First-principles data

Q: What does r2SCAN+rVV10 give for La$_6$PTe$_3$S$_2$ (C2/m, No. 12)?
A: The electronic density of states N(E$_F$) with SO coupling is 0.38 per eV per atom.

Q: What does r2SCAN give for BaCu$_2$Se$_3$ (P2$_1$/m, No. 11)?
A: The first-neighbor distance r(Cu–Se) is 2.34 Å and the first-neighbor distance r(Ba–Se) is 3.31 Å.

Task: estimate the r2SCAN result for a thin film exposing the (010) face of Mn$_3$Fe$_2$Co (about 8 Å thick (on the ordered crystal's own axes)) (remark: doubtful).
Answer: magnetic moment per atom 2.2 μB per atom

Q: What does r2SCAN give for the 121Sb Mössbauer spectrum of SrBiMnSbO6 (Pc)?
A: The Sb isomer shift relative to InSb is 7.46 mm/s, the Sb quadrupole coupling constant is 2.21 mm/s, the electric field gradient V$_{zz}$ at Sb is -5.03 ×10²¹ V/m² and the asymmetry parameter η of the Sb EFG tensor is 0.34.

Q: What does PBEsol give for the (010) surface plane of Ba$_4$Sr$_3$Ca$_2$ (C2/m, No. 12) (6.7 Å film)?
A: The surface energy γ is 0.4 J/m2.

Q: What does r2SCAN+rVV10 give for BeO (11-20) (P6$_3$mc) with a Mo (110) (Im-3m) overlayer (remark: this method failed a lab check: work of separation)?
A: The interfacial work of separation is 1.19 J/m2.

Task: estimate the HSE06 result for Mg$_2$STe (P1, No. 1).
Answer: mean atomic volume 28 Å³/atom

Q: What does PBEsol give for CdBeZn2S4 (P3m1)?
A: The mean atomic volume is 19 Å³/atom.

Task: estimate the r2SCAN+rVV10 result for SrMgAg$_2$Zn$_2$ (P-3m1, No. 164).
Answer: density of states within about 0.2 eV of the Fermi energy 0.393 states/eV per atom

Task: estimate the SCAN result for CsZnP (P63/mmc).
Answer: theoretical direct band gap 1.081 eV

Task: estimate the r2SCAN result for HfTi$_2$Fe$_3$Ir$_2$RhGa$_3$ (Cm, No. 8).
Answer: mean atomic volume 14 Å³/atom

Task: estimate the r2SCAN result for Be$_3$CoS$_4$ (P3m1, No. 156).
Answer: magnetic moment per atom 0.0 μB per atom

Q: What does r2SCAN+rVV10 give for 61Ta$_2$O$_5$–39Bi$_2$O$_3$ glass (mol%) (remark: a learned potential made the glass; this method failed its lab check; its conductivities tend to be low)?
A: The thermal conductivity at 600 K from Allen-Feldman theory is 0.710 W/(m·K).

Q: What does r2SCAN+rVV10 give for Ga6P3Sb2As (Cm)?
A: The mean atomic volume is 23 Å³/atom.

Q: What does HSE06 give for Si$_{0.62}$Y$_{0.38}$O$_{1.678}$N$_{0.088}$ glass (remark: a learned potential made the glass)?
A: The theoretical electronic gap counting tail states is 5.300 eV.

Task: estimate the phonons at Γ and the response to a field (r2SCAN) result for RbGaP$_2$ (P2$_1$, No. 4) (temperature: 900, bands: hse06, carriers: holes, doping: 19).
Answer: low-frequency dielectric constant used as input to AMSET 8.9 and effective polar optical phonon energy ħω_po 19 meV

Q: What does r2SCAN give for BCo4Er (P6/mmm)?
A: The unscreened Drude ħω_p is 3.37 eV, the minimum unscreened plasma energy over polarizations is 2.84 eV, the energy of the lowest plasmon mode is 16.02 eV, the LSPR quality factor −ε′/ε″ (λ = 633 nm) is 0.25, the solar absorptivity of the opaque material is 38 % and the VLT (10 nm film) is 22 %.

Task: estimate the r2SCAN result for body-centered cubic elemental barium.
Answer: compression modulus 8 GPa
In the lab, it shows a bulk modulus of 9.8 GPa (298 K, compressibility).

Q: What does PBEsol give for Ag$_2$CaPbBr$_6$ (R3, No. 146)?
A: The formation energy per atom is -1.1 eV atom⁻¹.

Q: What does r2SCAN give for HfTi$_3$Bi$_2$As$_2$ (P3m1, No. 156)?
A: The first-neighbor distance r(Ti–As) is 2.55 Å, the first-neighbor distance r(Hf–As) is 2.64 Å and the first-neighbor distance r(Ti–Bi) is 2.90 Å.

Q: What does SevenNet-l3i5+D3(BJ) (machine-learned potential) give for MgCdZnTe3 (R3m) (remark: without LO-TO splitting)?
A: The highest phonon wavenumber at q = 0 (without LO–TO splitting) is 249 cm-1.

Q: What does r2SCAN+rVV10 give for amorphous Ge22In17Te61 (remark: a learned potential made the glass)?
A: The isochoric specific heat capacity from harmonic phonons at 500 K is 0.218 J g⁻¹ K⁻¹ and the isochoric specific heat capacity from harmonic phonons at 600 K is 0.219 J g⁻¹ K⁻¹.

Task: estimate the r2SCAN+rVV10 shifted to the HSE06 gap result for Ge$_2$SiAs$_3$ (C2/m, No. 12).
Answer: theoretical blueshift of the absorption onset from the bandgap 0.51 eV, optical absorption edge at 10 μm⁻¹ (direct transitions only) 2.18 eV, absorption coefficient at 589 nm from direct transitions 9.3 per μm and photovoltaic efficiency limit of a 0.5 μm film from direct optical transitions 23.6 %

Q: What does r2SCAN give for CuAl$_3$P$_2$Se$_2$ (P-4m2, No. 115) (-1% biaxial strain in the (001) plane)?
A: The lowest q = 0 optical phonon frequency ν$_{opt}$ (minus sign if imaginary) is 64.19 cm-1.